Computed values

With r²SCAN, we obtain for Ga on Cd's site next to interstitial H in zinc-blende CdTe in F-43m a metastable trap level Et − Ev (2+/+) of 0.52 eV and a metastable trap level Et − Ev (+/0) of 0.09 eV.
Calculations on C on the P site paired with an In vacancy in ZB indium(III) phosphide with r²SCAN (remark: C_P–v_In(+3) can rearrange into a lower defect; C_P–v_In can rearrange into a lower defect) yield a metastable trap level Et − Ev (3+/2+) of -0.16 eV.
Calculations on Nb on Hf's site next to S on O's site in monoclinic HfO2 in P21/c with HSE (remark: a level of Nb_Hf–S_O may be missing) yield a metastable trap level Et − Ev (6+/5+) of 0.00 eV, a metastable trap depth Ec − Et (6+/5+) of 5.69 eV, a metastable trap level Et − Ev (5+/4+) of 1.92 eV, a metastable trap depth Ec − Et (5+/4+) of 3.77 eV, a metastable trap level Et − Ev (4+/3+) of 0.66 eV and a metastable trap depth Ec − Et (4+/3+) of 5.03 eV.
Calculations on S on the O site paired with a Ga vacancy in β-gallia in No. 12 with HSE (remark: S_O–v_Ga(+5) may not be converged; S_O–v_Ga can rearrange into a lower defect) yield a metastable trap level Et − Ev (5+/4+) of 2.04 eV and a metastable trap depth Ec − Et (5+/4+) of 2.15 eV.